DFT results

| compound | symmetry | theory | result |
|---|---|---|---|
| Ni7GaAs2 | I4/mmm | r2SCAN+rVV10 | cell volume V 243.9 Å³; number of formula units Z 2 |
| Y2CI2 | R-3m | LDA | cell volume V (hexagonal axes, Z = 3) 382.1 Å³ |